Simulation summary

With optPBE-vdW, we obtain for Hg₂BeSe₃ (space group Cmc2₁) a volume of the conventional unit cell (24 atoms) of 616.9 Å³.
Calculations on C₂H₄CdCl₂N₄ (space group P2₁/c) with r²SCAN+rVV10 yield a volume of the conventional unit cell (52 atoms) of 633.9 Å³.
With r2SCAN, we obtain for In₂Al₂As₃Bi (space group R3m) a volume of the conventional unit cell (hexagonal axes) of 665.8 Å³ and a number of atoms in the cell of 24.
Calculations on CuAg₂Co₃ (space group C2/m) with SevenNet-0 (machine-learned potential) (remark: doubtful: it relaxed to a cell whose proportions differ from the given one's by over 8%) yield a volume of the conventional unit cell of 160.0 Å³, a number of atoms in the cell of 12 and a volume per atom of 13.33 Å³.
Calculations on CuAuK₂S₂ (space group C2/m) with PBEsol yield a volume of the conventional unit cell of 343.0 Å³ and a number of formula units Z of 2.
With PBEsol, we obtain for Al₂GaIn₃Sb₆ (space group Cm) a volume of the conventional unit cell (24 atoms) of 762.7 Å³.
With PBEsol, we obtain for Al₆AuCuLa₆Si₄ (space group P-62m) a volume of the conventional unit cell of 389.5 Å³ and a number of atoms in the cell of 18.
With PET-OMat-S (machine-learned potential), we obtain for scheelite-type calcium molybdenum oxide (space group I4₁/a) a volume of the conventional unit cell of 322.6 Å³ and a number of atoms in the cell of 24.
Calculations on InZn₅Cu₆ (space group Cmmm) with r2SCAN yield a volume of the conventional unit cell of 315.1 Å³ and a number of atoms in the cell of 24.
Calculations on AuPd₅Ta₄ (space group Cmmm) with HSE12 yield a volume of the conventional unit cell (Z = 2) of 320.8 Å³.
Calculations on TiScLa₂O₆ (space group I4/m) with PBEsol (remark: doubtful) yield a volume of the conventional unit cell of 248.0 Å³, a number of atoms in the cell of 20 and a volume per atom of 12.40 Å³.
With MACE-MPA-0+D3(BJ) (machine-learned potential), we obtain for Bi₂TeO₆ (space group Aea2) a volume of the conventional unit cell (36 atoms) of 502.2 Å³.